r²SCAN run on fcc Ru, 99Ru Mössbauer spectrum finished: isomer shift at Ru nuclei with respect to a metallic Ru absorber = 0.04 mm/s, electric quadrupole interaction parameter eQV_zz for ruthenium = 0.00 mm/s
r²SCAN+rVV10 shifted to the HSE06 gap run on monoclinic C12H14Br2I4N2Pb (P21/c) finished: n∞ = 2.01, high-frequency relative permittivity = 4.04, refractive index at a wavelength of 589 nm = 2.12, Δn(λ → ∞) = 0.216, Δn at 589 nm = 0.230, Abbe value = 11
r²SCAN run on orthorhombic AlTaZn (Amm2) finished: electronic density of states at the Fermi level N(EF) = 0.18 per eV per atom
r²SCAN with the coupling to phonons run on Sc5Se6 (C2/m) finished: r2SCAN Sommerfeld coefficient = 17.30 mJ/(mol K²)
BEEF-vdW run on VP2 (C2/m), +1.6% uniaxial strain along [001] finished: mean atomic volume = 13.8 Å³ per atom
HSE run on Na3Ag3CuF8 (C2/m) finished: computed band gap = 3.50 eV
r²SCAN+rVV10 run on triclinic C18H10CuN4O4 (P-1) finished: Pugh's ductility index (B/G) = 2.51, longitudinal wave speed cL = 4.16 km/s, transverse wave speed cT = 2.12 km/s, vm = 2.38 km/s, Debye temperature (ΘD) = 330 K, minimum lattice thermal conductivity = 1.0 W/(m·K)
r²SCAN+rVV10 run on monoclinic La6SbSe5 (C2/m) finished: unscreened intraband plasma energy = 4.08 eV, minimum Drude plasma frequency over polarization directions = 3.90 eV, lowest plasmon energy = 11.33 eV, solar absorptivity of the opaque material = 51 %, luminous transmittance of a 10 nm thick film = 69 %, width of the photon-energy range with hyperbolic dispersion = 0.00 eV